DFT results

* potassium gold chloride KAuCl3 (space group I4/m): r2SCAN+rVV10 magnetic moment per atom 0.0 μB per atom
* KCu3Te2 (space group C2/m): r2SCAN magnetic moment per atom 0.0 μB per atom
* barium protactinium sulfide Ba2PaS6 (space group I-4m2): r2SCAN magnetic moment per atom 0.0 μB per atom
* radium strontium iodide Ra2SrI6 (space group Immm): r2SCAN magnetic moment per atom 0.0 μB per atom
* lithium magnesium chloride LiMgCl3 (space group Imm2): r2SCAN+rVV10 magnetic moment per atom 0.0 μB per atom
* FHfN (space group P4/nmm): r2SCAN magnetic moment per atom 0.0 μB per atom
* calcium lutetium palladium germanide CaLuPd6Ge (space group R3m): r2SCAN magnetic moment per atom 0.0 μB per atom
* barium copper ruthenium oxide Ba2CuRuO6 (space group I4/mmm): r2SCAN magnetic moment per atom 0.0 μB per atom
* CsCuCl2 (space group I-42d): PBE magnetic moment per atom 0.0 μB per atom
* gadolinium silver silicide GdAg4Si2 (space group Cmmm): r2SCAN magnetic moment per atom 0.0 μB per atom
* calcium platinum iodide Ca6PtI10 (space group P-3m1): r2SCAN magnetic moment per atom 0.0 μB per atom
* thallium silver oxide TlAgO2 (space group R-3m): r2SCAN+rVV10 magnetic moment per atom 0.0 μB per atom
* lead zinc tungstate (space group I4mm): r2SCAN+rVV10 magnetic moment per atom 0.0 μB per atom
* barium uranium titanium nitride BaU2TiN5 (space group Immm): r2SCAN magnetic moment per atom 0.3 μB per atom
* C3STa6 (space group R-3m): r2SCAN+rVV10 magnetic moment per atom 0.0 μB per atom
* SnSb (space group F-43m): r2SCAN+rVV10 magnetic moment per atom 0.0 μB per atom
* cesium cadmium oxide Cs2CdO2 (space group I4/mmm): r2SCAN+rVV10 magnetic moment per atom 0.0 μB per atom
* intermetallic Y4PdIn12 (space group Im-3m): r2SCAN magnetic moment per atom 0.0 μB per atom
* titanium orthosilicate (space group F-43m): r2SCAN magnetic moment per atom 0.0 μB per atom
* LuSBr (space group Pmmn): optB86b-vdW magnetic moment per atom 0.0 μB per atom
* AsBi2SeTh2 (space group P4mm): PBEsol magnetic moment per atom 0.0 μB per atom
* lutetium iron germanide LuFe6Ge6 (space group P6/mmm): PBE magnetic moment per atom 0.0 μB per atom
* lithium copper niobium sulfide LiCu2NbS4 (space group P-42m): r2SCAN+rVV10 magnetic moment per atom 0.0 μB per atom
* CaGe3Te4 (space group R3m): r2SCAN+rVV10 magnetic moment per atom 0.0 μB per atom
* uranium gold silicide UAuSi (space group P6_3/mmc): PBE magnetic moment per atom 0.0 μB per atom
* rock-salt potassium fluoride: PBE magnetic moment per atom 0.0 μB per atom
* vanadium chromium hydride VCrH3 (space group Cmme): r2SCAN magnetic moment per atom 0.0 μB per atom
* CuMgMn3O12Ti3 (space group P1): r2SCAN (remark: the magnetic order is undecided) magnetic moment per atom 0.1 μB per atom
* beryllium antimonide (space group P4_2/nmc): r2SCAN+rVV10 magnetic moment per atom 0.0 μB per atom
* YPd2Be2 (space group I4/mmm): r2SCAN magnetic moment per atom 0.0 μB per atom
* ordered K0.5Li0.5NdMo2O8 (space group C2/c): r2SCAN+rVV10 (remark: 4f moments left out) magnetic moment per atom 0.0 μB per atom
* potassium iron gallium telluride K2FeGaTe4 (space group I-42m): r2SCAN+rVV10 magnetic moment per atom 0.0 μB per atom